Simulation summary

crystal & space group & case & method & result \\
\hline
ZnSnSiO5 & P-1 & - & PET-MAD, harmonic, on a structure that the potential relaxed and DFT didn't & ratio of the lowest phonon gap's upper edge to its lower (1 if there is no gap) by a learned potential 1.03; zero-point energy by a learned potential 79.6 meV per atom; vibrational entropy at 298 K by a learned potential 140.8 J/(mol K) \\
ferrous tantalate (FeTa2O6) & #136 & - & a learned potential, harmonic, on a structure that the potential relaxed and DFT didn't & ratio of the lowest phonon gap's upper edge to its lower (1 if there is no gap) by a learned potential 1; zero-point energy by a learned potential 67.3 meV per atom; vibrational entropy at 298 K by a learned potential 181.8 J/(mol K) \\
BaAlSn3 & I4mm & - & PET-MAD, harmonic, on a structure that the potential relaxed and DFT didn't & ratio of the lowest phonon gap's upper edge to its lower (1 if there is no gap) by a learned potential 1.4; zero-point energy by a learned potential 19.0 meV per atom; vibrational entropy at 298 K by a learned potential 240.0 J/(mol K) \\
Ti4C & R-3m & - & PET-MAD, harmonic, on a structure that the potential relaxed and DFT didn't & ratio of the lowest phonon gap's upper edge to its lower (1 if there is no gap) by a learned potential 1.14; zero-point energy by a learned potential 55.6 meV per atom; vibrational entropy at 298 K by a learned potential 112.5 J/(mol K) \\
ScMg2Si2 & #14 & - & PET-MAD, harmonic, on a structure that the potential relaxed and DFT didn't & ratio of the lowest phonon gap's upper edge to its lower (1 if there is no gap) by a learned potential 1; zero-point energy by a learned potential 44.7 meV per atom; vibrational entropy at 298 K by a learned potential 122.5 J/(mol K) \\
PdNbO4 & P21/c & - & PET-OMat, harmonic, on a structure that the potential relaxed and DFT didn't & ratio of the lowest phonon gap's upper edge to its lower (1 if there is no gap) by a learned potential 1; zero-point energy by a learned potential 65.6 meV per atom; vibrational entropy at 298 K by a learned potential 115.2 J/(mol K) \\
Ru6Si & #63 & - & PET-MAD, harmonic, on a structure that the potential relaxed and DFT didn't & ratio of the lowest phonon gap's upper edge to its lower (1 if there is no gap) by a learned potential 1; zero-point energy by a learned potential 36.9 meV per atom; vibrational entropy at 298 K by a learned potential 199.5 J/(mol K) \\
NiW2O7 & #2 & - & PET-OMat, harmonic, on a structure that the potential relaxed and DFT didn't & ratio of the lowest phonon gap's upper edge to its lower (1 if there is no gap) by a learned potential 1; zero-point energy by a learned potential 71.0 meV per atom; vibrational entropy at 298 K by a learned potential 187 J/(mol K) \\
Be2GeON2 & #115 & - & PET-MAD, harmonic, on a structure that the potential relaxed and DFT didn't & ratio of the lowest phonon gap's upper edge to its lower (1 if there is no gap) by a learned potential 1; zero-point energy by a learned potential 105.0 meV per atom; vibrational entropy at 298 K by a learned potential 55.2 J/(mol K) \\
Na5Mn2ScF12 & P-1 & - & a learned potential, harmonic, on a structure that the potential relaxed and DFT didn't & ratio of the lowest phonon gap's upper edge to its lower (1 if there is no gap) by a learned potential 1; zero-point energy by a learned potential 45.0 meV per atom; vibrational entropy at 298 K by a learned potential 530 J/(mol K) \\
Ag3Al5S9 & P21 & - & a learned potential, harmonic, on a structure that the potential relaxed and DFT didn't & ratio of the lowest phonon gap's upper edge to its lower (1 if there is no gap) by a learned potential 1.07; zero-point energy by a learned potential 46.4 meV per atom; vibrational entropy at 298 K by a learned potential 488 J/(mol K) \\
Y3S5 & #14 & - & PET-MAD, harmonic, on a structure that the potential relaxed and DFT didn't & ratio of the lowest phonon gap's upper edge to its lower (1 if there is no gap) by a learned potential 1.12; zero-point energy by a learned potential 37.7 meV per atom; vibrational entropy at 298 K by a learned potential 230.4 J/(mol K) \\
Ba3In2O5Te & #123 & - & a learned potential, harmonic, on a structure that the potential relaxed and DFT didn't & ratio of the lowest phonon gap's upper edge to its lower (1 if there is no gap) by a learned potential 1.11; zero-point energy by a learned potential 41.9 meV per atom; vibrational entropy at 298 K by a learned potential 348 J/(mol K) \\
ScGaO & P-3 & - & PET-MAD, harmonic, on a structure that the potential relaxed and DFT didn't & ratio of the lowest phonon gap's upper edge to its lower (1 if there is no gap) by a learned potential 1; zero-point energy by a learned potential 49.0 meV per atom; vibrational entropy at 298 K by a learned potential 74.7 J/(mol K) \\
DyCo3Si2 & #74 & - & a learned potential, harmonic, on a structure that the potential relaxed and DFT didn't & ratio of the lowest phonon gap's upper edge to its lower (1 if there is no gap) by a learned potential 1.04; zero-point energy by a learned potential 45.6 meV per atom; vibrational entropy at 298 K by a learned potential 154.2 J/(mol K) \\
CaCrP2O7 & #2 & element: Ca & a learned potential, harmonic, on a structure that the potential relaxed and DFT didn't & ratio of the lowest phonon gap's upper edge to its lower (1 if there is no gap) by a learned potential 1.04; zero-point energy by a learned potential 92.4 meV per atom; vibrational entropy at 298 K by a learned potential 179 J/(mol K); mean frequency of Ca's vibrations by a learned potential 203 cm⁻¹ \\